triclinic AgBr3ClCsCuTl in P1 was studied in PBEsol, where its polycrystalline P-wave velocity equals 1.673 km s⁻¹, its transverse elastic wave velocity in the polycrystal equals 0.824 km s⁻¹ and its θD from elastic constants equals 85.61 K. VFe5Si4 in P4/mmm was studied in r2SCAN, where its nearest-neighbour Fe–Si distance equals 2.35 angstrom and its nearest-neighbour V–Fe distance equals 2.48 angstrom. tetragonal As4IrNi3Sr2 in P-4m2 was studied in r2SCAN, where its computed energy band gap equals 0.00 eV. Within HSE06, AgCrCl6 in C2/m is found to have a computed spin-resolved band gap (one channel) of 1.16 eV. C24H34CoN2O10 in P-1 was studied in r²SCAN+rVV10, where its modulus of elasticity in shear equals 8.1 GPa, its modulus of elasticity in tension equals 21.1 GPa, its negative ratio of transverse to axial strain equals 0.30, its crystallographic density Dx equals 1.59 g/cm3, its bulk modulus of elasticity equals 12.7 GPa and its universal anisotropy equals 4.7. The Mg_Ti–N_O center in anatase O2Ti was studied in HSE06, where its metastable (3-/2-) CTL above the VBM equals 2.10 eV and its metastable (3-/2-) CTL below the CBM equals 1.54 eV. Within optB88-vdW, trigonal C2Sn2Ta3Ti in P3m1 is found to have a density of states within about 0.2 eV of the Fermi energy of 0.449 states/eV per atom. monoclinic C16H18N2O3 in P2_1 was studied in HSE06, where its computed energy band gap equals 4.27 eV. Within r2SCAN, tetragonal Pd12Sn3Te in P4/mmm is found to have an occupation n_5s per Te atom of 1.8, an occupied Te 5s band centre relative to EF of -12.37 eV, an occupation n_5p per Te atom of 3.8 and an occupied Te 5p band centre relative to EF of -5.28 eV. Within r²SCAN with HSE06 band edges, Ti_Ta in cubic double perovskite Ba2O6TaY (remark: The perfect crystal gains by a distortion that a defect or a carrier set off in another calculation, so it is probably unstable at 0 K, and these numbers are for the undistorted form) is found to have a (0/+) CTL above the VBM of 0.82 eV, a (0/+) CTL below the CBM of 4.14 eV, a (-/0) CTL above the VBM of 0.93 eV, a (-/0) CTL below the CBM of 4.04 eV, a (2-/-) CTL above the VBM of 4.86 eV and a (2-/-) CTL below the CBM of 0.10 eV. Within r²SCAN+rVV10, triclinic PSScSe3 in P-1 is found to have an E_exf per unit area of 16.4 meV Å⁻², an energy of exfoliation of 58 meV per atom, a monolayer E_vac − E_VBM of 6.26 eV and a monolayer electron affinity χ of 4.55 eV. Within r2SCAN, tetragonal Au4ScY in P4/mmm is found to have a modulus of elasticity in shear of 46.4 GPa, a modulus of elasticity in tension of 123 GPa, a negative ratio of transverse to axial strain of 0.33, a crystallographic density Dx of 13 g/cm3, a bulk modulus of elasticity of 118 GPa and a universal anisotropy of 0.83. Within r2SCAN, monoclinic BeCsF6Gd in P2_1/m is found to have an electron density-of-states effective mass of 46 m₀, a Nc at room temperature of 7.9e+21 per cm³, a ΔE to next CB (same spin) of 0.00 eV, a spin splitting between the conduction band edges of 1.55 eV, a hole eff. mass of 46 m₀ and an effective hole mass for density of states calculations of 15 m₀. Within r2SCAN, trigonal CaGeO6W in P-31c (at 600 kelvin) is found to have a cubic force at classical thermal amplitudes (% of harmonic) of 20, a Γ_4ph as a percentage of Γ_total for heat-carrying phonons of 10 and a percentage of κ_lat carried by phonon coherences of 22. Nd_Sr in orthorhombic AlAs3Sr3 in Cmce (16g (0.18, 0.19, 0.87), in the defect's most favourable growth limit) was studied in r²SCAN+rVV10 with HSE06 band edges (remark: further charges may be stable), where its E_f(q = +1, EF = E_VBM) equals -0.33 eV and its E_f(q = -1, EF = E_VBM) equals 3.03 eV. monoclinic Cr2MnNa3Te6 in C2/m was studied in r²SCAN+rVV10, where its magnitude of the spin contribution to the manganese magnetic moment in the presence of SOC equals 4.22 μB, its magnitude of the spin contribution to the chromium magnetic moment in the presence of SOC equals 3.22 μB and its net spin moment with SOC equals 10.19 μB per formula unit.